Calculated properties

With r2SCAN with spin–orbit coupling, we obtain for electron transport in TaRhGe (space group Pnma) (remark: The undoped crystal's own electrons and holes change the coefficient by 10 μV/K or more up to 10²⁰ per cm³ at 300 K, up to 10²¹ at 600 K and up to 10²¹ at 900 K, and the second set's often at heavier doping and lower temperature too. Those values, of which some even have their sign reversed, hang on the overlap, and on giving electrons and holes the same relaxation time. HSE06 gives these bands no gap) a thermoelectric power at 900 K and a carrier density of 1e+18 cm⁻³ of 4 uV/K, a thermoelectric power at 900 K and a carrier density of 1e+19 cm⁻³ of 3 uV/K, a thermoelectric power at 900 K and a carrier density of 1e+20 cm⁻³ of 1 uV/K and a thermoelectric power at 900 K and a carrier density of 1e+21 cm⁻³ of -22 uV/K. Calculations on electron transport in RbBrO3 (space group R3m) with r2SCAN with spin–orbit coupling yield a thermoelectric power at 900 K and a carrier density of 1e+18 cm⁻³ of -668 uV/K, a thermoelectric power at 900 K and a carrier density of 1e+19 cm⁻³ of -471 uV/K, a thermoelectric power at 900 K and a carrier density of 1e+20 cm⁻³ of -282 uV/K and a thermoelectric power at 900 K and a carrier density of 1e+21 cm⁻³ of -135 uV/K. Calculations on electron transport in ZnTa2O6 (space group C2/m) with r2SCAN with spin–orbit coupling yield a thermoelectric power at 900 K and a carrier density of 1e+18 cm⁻³ of -853 uV/K, a thermoelectric power at 900 K and a carrier density of 1e+19 cm⁻³ of -655 uV/K, a thermoelectric power at 900 K and a carrier density of 1e+20 cm⁻³ of -457 uV/K and a thermoelectric power at 900 K and a carrier density of 1e+21 cm⁻³ of -258 uV/K. With HSE06 with spin–orbit coupling, we obtain for electron transport in Ba2SrAl2As4 (space group C2/m) a thermoelectric power at 900 K and a carrier density of 1e+18 cm⁻³ of -388 uV/K, a thermoelectric power at 900 K and a carrier density of 1e+19 cm⁻³ of -356 uV/K and a thermoelectric power at 900 K and a carrier density of 1e+20 cm⁻³ of -180 uV/K. With r2SCAN with spin–orbit coupling, we obtain for hole transport in perovskite LaScO3 a thermoelectric power at 900 K and a carrier density of 1e+18 cm⁻³ of 854 uV/K, a thermoelectric power at 900 K and a carrier density of 1e+19 cm⁻³ of 656 uV/K, a thermoelectric power at 900 K and a carrier density of 1e+20 cm⁻³ of 458 uV/K and a thermoelectric power at 900 K and a carrier density of 1e+21 cm⁻³ of 262 uV/K. With HSE06 with spin–orbit coupling, we obtain for electron transport in MgHfO3 (space group R-3) a thermoelectric power at 900 K and a carrier density of 1e+18 cm⁻³ of -840 uV/K, a thermoelectric power at 900 K and a carrier density of 1e+19 cm⁻³ of -642 uV/K, a thermoelectric power at 900 K and a carrier density of 1e+20 cm⁻³ of -444 uV/K and a thermoelectric power at 900 K and a carrier density of 1e+21 cm⁻³ of -243 uV/K. With r2SCAN with spin–orbit coupling, we obtain for electron transport in epsilon-Ag2V4O11 (space group C2/m) (remark: The undoped crystal's own electrons and holes change the coefficient by 10 μV/K or more up to 10¹⁸ per cm³ at 600 K and up to 10¹⁹ at 900 K, and the second set's often at heavier doping and lower temperature too. Those values hang on the gap, and on giving electrons and holes the same relaxation time. r2SCAN usually makes a gap too narrow. HSE06 gives these bands a gap of 1.87 eV) a thermoelectric power at 900 K and a carrier density of 1e+18 cm⁻³ of -306 uV/K, a thermoelectric power at 900 K and a carrier density of 1e+19 cm⁻³ of -399 uV/K, a thermoelectric power at 900 K and a carrier density of 1e+20 cm⁻³ of -324 uV/K and a thermoelectric power at 900 K and a carrier density of 1e+21 cm⁻³ of -123 uV/K. Calculations on holes in CaIn2O4 (space group Fd-3m) with r2SCAN with spin–orbit coupling yield a thermoelectric power at 900 K and a carrier density of 1e+18 cm⁻³ of 889 uV/K, a thermoelectric power at 900 K and a carrier density of 1e+19 cm⁻³ of 691 uV/K, a thermoelectric power at 900 K and a carrier density of 1e+20 cm⁻³ of 492 uV/K and a thermoelectric power at 900 K and a carrier density of 1e+21 cm⁻³ of 293 uV/K. Calculations on electrons in PtIn8O8 (space group Fm-3m) with r2SCAN with spin–orbit coupling yield a thermoelectric power at 900 K and a carrier density of 1e+18 cm⁻³ of -385 uV/K, a thermoelectric power at 900 K and a carrier density of 1e+19 cm⁻³ of -201 uV/K and a thermoelectric power at 900 K and a carrier density of 1e+20 cm⁻³ of -72 uV/K. With r2SCAN with spin–orbit coupling, we obtain for hole transport in LiYSiO4 (space group P21/c) a thermoelectric power at 900 K and a carrier density of 1e+18 cm⁻³ of 812 uV/K, a thermoelectric power at 900 K and a carrier density of 1e+19 cm⁻³ of 614 uV/K, a thermoelectric power at 900 K and a carrier density of 1e+20 cm⁻³ of 417 uV/K and a thermoelectric power at 900 K and a carrier density of 1e+21 cm⁻³ of 228 uV/K. Calculations on hole transport in Nd2O2S (space group P-3m1) with HSE yield a thermoelectric power at 900 K and a carrier density of 1e+18 cm⁻³ of 737 uV/K, a thermoelectric power at 900 K and a carrier density of 1e+19 cm⁻³ of 539 uV/K, a thermoelectric power at 900 K and a carrier density of 1e+20 cm⁻³ of 341 uV/K and a thermoelectric power at 900 K and a carrier density of 1e+21 cm⁻³ of 150 uV/K. With r2SCAN with spin–orbit coupling, we obtain for hole transport in Sr6Se5 (space group C2/m) (remark: The undoped crystal's own electrons and holes change the coefficient by 10 μV/K or more up to 10¹⁸ per cm³ at 300 K, up to 10²⁰ at 600 K and up to 10²⁰ at 900 K, and the second set's often at heavier doping and lower temperature too. Those values, of which some even have their sign reversed, hang on the gap, and on giving electrons and holes the same relaxation time. r2SCAN usually makes a gap too narrow. HSE06 gives these bands a gap of 0.71 eV) a thermoelectric power at 900 K and a carrier density of 1e+18 cm⁻³ of -260 uV/K, a thermoelectric power at 900 K and a carrier density of 1e+19 cm⁻³ of -249 uV/K, a thermoelectric power at 900 K and a carrier density of 1e+20 cm⁻³ of -31 uV/K and a thermoelectric power at 900 K and a carrier density of 1e+21 cm⁻³ of 163 uV/K. Calculations on electron transport in ZrRhBi (space group F-43m) with r2SCAN with spin–orbit coupling (remark: The undoped crystal's own electrons and holes change the coefficient by 10 μV/K or more up to 10¹⁸ per cm³ at 900 K, and the second set's often at heavier doping and lower temperature too. Those values hang on the gap, and on giving electrons and holes the same relaxation time. HSE06 gives these bands a gap of 1.25 eV) yield a thermoelectric power at 900 K and a carrier density of 1e+18 cm⁻³ of -447 uV/K, a thermoelectric power at 900 K and a carrier density of 1e+19 cm⁻³ of -600 uV/K, a thermoelectric power at 900 K and a carrier density of 1e+20 cm⁻³ of -408 uV/K and a thermoelectric power at 900 K and a carrier density of 1e+21 cm⁻³ of -213 uV/K. Calculations on electron transport in Ge2OF5 (space group C2/m) with r2SCAN with spin–orbit coupling yield a thermoelectric power at 900 K and a carrier density of 1e+18 cm⁻³ of -568 uV/K, a thermoelectric power at 900 K and a carrier density of 1e+19 cm⁻³ of -371 uV/K, a thermoelectric power at 900 K and a carrier density of 1e+20 cm⁻³ of -184 uV/K and a thermoelectric power at 900 K and a carrier density of 1e+21 cm⁻³ of -52 uV/K. Calculations on electron transport in BiTiNbO6 (space group P1) with r2SCAN with spin–orbit coupling yield a thermoelectric power at 900 K and a carrier density of 1e+18 cm⁻³ of -732 uV/K, a thermoelectric power at 900 K and a carrier density of 1e+19 cm⁻³ of -534 uV/K, a thermoelectric power at 900 K and a carrier density of 1e+20 cm⁻³ of -338 uV/K and a thermoelectric power at 900 K and a carrier density of 1e+21 cm⁻³ of -149 uV/K. With r2SCAN with spin–orbit coupling, we obtain for electron transport in MgInGaTe4 (space group I-4) a thermoelectric power at 900 K and a carrier density of 1e+18 cm⁻³ of -682 uV/K, a thermoelectric power at 900 K and a carrier density of 1e+19 cm⁻³ of -484 uV/K, a thermoelectric power at 900 K and a carrier density of 1e+20 cm⁻³ of -294 uV/K and a thermoelectric power at 900 K and a carrier density of 1e+21 cm⁻³ of -135 uV/K. Calculations on electrons in SrMgZnF6 (space group P-31c) with HSE06 with spin–orbit coupling yield a thermoelectric power at 900 K and a carrier density of 1e+18 cm⁻³ of -559 uV/K, a thermoelectric power at 900 K and a carrier density of 1e+19 cm⁻³ of -362 uV/K and a thermoelectric power at 900 K and a carrier density of 1e+20 cm⁻³ of -178 uV/K. Calculations on electron transport in Zn7P10 (space group Fdd2) with r2SCAN with spin–orbit coupling yield a thermoelectric power at 900 K and a carrier density of 1e+18 cm⁻³ of -663 uV/K, a thermoelectric power at 900 K and a carrier density of 1e+19 cm⁻³ of -465 uV/K, a thermoelectric power at 900 K and a carrier density of 1e+20 cm⁻³ of -272 uV/K and a thermoelectric power at 900 K and a carrier density of 1e+21 cm⁻³ of -110 uV/K. With r2SCAN with spin–orbit coupling, we obtain for hole transport in In3AsP2 (space group Cc) (remark: The undoped crystal's own electrons and holes change the coefficient by 10 μV/K or more up to 10¹⁸ per cm³ at 900 K, and the second set's often at heavier doping and lower temperature too. Those values hang on the gap, and on giving electrons and holes the same relaxation time. r2SCAN usually makes a gap too narrow. HSE06 gives these bands a gap of 1.02 eV) a thermoelectric power at 900 K and a carrier density of 1e+18 cm⁻³ of 458 uV/K, a thermoelectric power at 900 K and a carrier density of 1e+19 cm⁻³ of 468 uV/K, a thermoelectric power at 900 K and a carrier density of 1e+20 cm⁻³ of 279 uV/K and a thermoelectric power at 900 K and a carrier density of 1e+21 cm⁻³ of 115 uV/K. Calculations on hole transport in Hf3Ir5B2 (space group P4/mbm) with r2SCAN with spin–orbit coupling (remark: The undoped crystal's own electrons and holes change the coefficient by 10 μV/K or more up to 10²¹ per cm³ at 300 K, up to 10²¹ at 600 K and up to 10²¹ at 900 K, and the second set's often at heavier doping and lower temperature too. Those values, of which some even have their sign reversed, hang on the overlap, and on giving electrons and holes the same relaxation time. r2SCAN can close a real gap. HSE06 gives these bands no gap) yield a thermoelectric power at 900 K and a carrier density of 1e+18 cm⁻³ of -4 uV/K, a thermoelectric power at 900 K and a carrier density of 1e+19 cm⁻³ of -4 uV/K, a thermoelectric power at 900 K and a carrier density of 1e+20 cm⁻³ of -4 uV/K and a thermoelectric power at 900 K and a carrier density of 1e+21 cm⁻³ of -5 uV/K. With r2SCAN with spin–orbit coupling, we obtain for electron transport in NaAlGe (space group P4/nmm) (remark: The undoped crystal's own electrons and holes change the coefficient by 10 μV/K or more up to 10²⁰ per cm³ at 300 K, up to 10²⁰ at 600 K and up to 10²⁰ at 900 K, and the second set's often at heavier doping and lower temperature too. Those values, of which some even have their sign reversed, hang on the overlap, and on giving electrons and holes the same relaxation time. r2SCAN can close a real gap. HSE06 gives these bands no gap) a thermoelectric power at 900 K and a carrier density of 1e+18 cm⁻³ of 50 uV/K, a thermoelectric power at 900 K and a carrier density of 1e+19 cm⁻³ of 49 uV/K, a thermoelectric power at 900 K and a carrier density of 1e+20 cm⁻³ of 37 uV/K and a thermoelectric power at 900 K and a carrier density of 1e+21 cm⁻³ of -79 uV/K. Calculations on electron transport in InAlSnF6 (space group Cm) with r2SCAN with spin–orbit coupling yield a thermoelectric power at 900 K and a carrier density of 1e+18 cm⁻³ of -718 uV/K, a thermoelectric power at 900 K and a carrier density of 1e+19 cm⁻³ of -520 uV/K, a thermoelectric power at 900 K and a carrier density of 1e+20 cm⁻³ of -326 uV/K and a thermoelectric power at 900 K and a carrier density of 1e+21 cm⁻³ of -159 uV/K. With HSE06 with spin–orbit coupling, we obtain for electron transport in Ag2P2O5F2 (space group C2/c) a thermoelectric power at 900 K and a carrier density of 1e+18 cm⁻³ of -546 uV/K, a thermoelectric power at 900 K and a carrier density of 1e+19 cm⁻³ of -350 uV/K and a thermoelectric power at 900 K and a carrier density of 1e+20 cm⁻³ of -165 uV/K. With HSE06 with spin–orbit coupling, we obtain for electrons in Sr3Se2S (space group P-3m1) a thermoelectric power at 900 K and a carrier density of 1e+18 cm⁻³ of -632 uV/K, a thermoelectric power at 900 K and a carrier density of 1e+19 cm⁻³ of -434 uV/K, a thermoelectric power at 900 K and a carrier density of 1e+20 cm⁻³ of -242 uV/K and a thermoelectric power at 900 K and a carrier density of 1e+21 cm⁻³ of -83 uV/K. Calculations on hole transport in cassiterite (SnO2) with HSE06 with spin–orbit coupling yield a thermoelectric power at 900 K and a carrier density of 1e+18 cm⁻³ of 712 uV/K, a thermoelectric power at 900 K and a carrier density of 1e+19 cm⁻³ of 514 uV/K, a thermoelectric power at 900 K and a carrier density of 1e+20 cm⁻³ of 320 uV/K and a thermoelectric power at 900 K and a carrier density of 1e+21 cm⁻³ of 159 uV/K. Calculations on electrons in NaAlH4 (space group I41/a) with HSE06 with spin–orbit coupling yield a thermoelectric power at 900 K and a carrier density of 1e+18 cm⁻³ of -740 uV/K, a thermoelectric power at 900 K and a carrier density of 1e+19 cm⁻³ of -542 uV/K, a thermoelectric power at 900 K and a carrier density of 1e+20 cm⁻³ of -349 uV/K and a thermoelectric power at 900 K and a carrier density of 1e+21 cm⁻³ of -176 uV/K. With r2SCAN with spin–orbit coupling, we obtain for holes in SeS2 (space group C2) a thermoelectric power at 900 K and a carrier density of 1e+18 cm⁻³ of 701 uV/K, a thermoelectric power at 900 K and a carrier density of 1e+19 cm⁻³ of 503 uV/K, a thermoelectric power at 900 K and a carrier density of 1e+20 cm⁻³ of 308 uV/K and a thermoelectric power at 900 K and a carrier density of 1e+21 cm⁻³ of 135 uV/K. With r2SCAN with spin–orbit coupling, we obtain for hole transport in NaCa4(BO3)3 (space group Ama2) (remark: The holes are so heavy that they may hop rather than move in bands, which the calculation assumes) a thermoelectric power at 900 K and a carrier density of 1e+18 cm⁻³ of 783 uV/K, a thermoelectric power at 900 K and a carrier density of 1e+19 cm⁻³ of 585 uV/K, a thermoelectric power at 900 K and a carrier density of 1e+20 cm⁻³ of 386 uV/K and a thermoelectric power at 900 K and a carrier density of 1e+21 cm⁻³ of 182 uV/K. Calculations on hole transport in AgSnSbS4 (space group Imma) with HSE06 with spin–orbit coupling yield a thermoelectric power at 900 K and a carrier density of 1e+18 cm⁻³ of -150 uV/K, a thermoelectric power at 900 K and a carrier density of 1e+19 cm⁻³ of -24 uV/K, a thermoelectric power at 900 K and a carrier density of 1e+20 cm⁻³ of 338 uV/K and a thermoelectric power at 900 K and a carrier density of 1e+21 cm⁻³ of 179 uV/K. With r2SCAN with spin–orbit coupling, we obtain for electron transport in Ti7Sn3O20 (space group Cmmm) a thermoelectric power at 900 K and a carrier density of 1e+18 cm⁻³ of -686 uV/K, a thermoelectric power at 900 K and a carrier density of 1e+19 cm⁻³ of -488 uV/K, a thermoelectric power at 900 K and a carrier density of 1e+20 cm⁻³ of -294 uV/K and a thermoelectric power at 900 K and a carrier density of 1e+21 cm⁻³ of -128 uV/K. With r2SCAN with spin–orbit coupling, we obtain for electron transport in Ta2Co2AlSb (space group I-42d) (remark: The undoped crystal's own electrons and holes change the coefficient by 10 μV/K or more up to 10¹⁸ per cm³ at 900 K, and the second set's often at heavier doping and lower temperature too. Those values hang on the gap, and on giving electrons and holes the same relaxation time. HSE06 gives these bands a gap of 1.31 eV) a thermoelectric power at 900 K and a carrier density of 1e+18 cm⁻³ of -527 uV/K, a thermoelectric power at 900 K and a carrier density of 1e+19 cm⁻³ of -555 uV/K, a thermoelectric power at 900 K and a carrier density of 1e+20 cm⁻³ of -363 uV/K and a thermoelectric power at 900 K and a carrier density of 1e+21 cm⁻³ of -184 uV/K. Calculations on electron transport in α-B (space group R-3m) with r2SCAN with spin–orbit coupling yield a thermoelectric power at 900 K and a carrier density of 1e+18 cm⁻³ of -790 uV/K, a thermoelectric power at 900 K and a carrier density of 1e+19 cm⁻³ of -592 uV/K, a thermoelectric power at 900 K and a carrier density of 1e+20 cm⁻³ of -394 uV/K and a thermoelectric power at 900 K and a carrier density of 1e+21 cm⁻³ of -204 uV/K.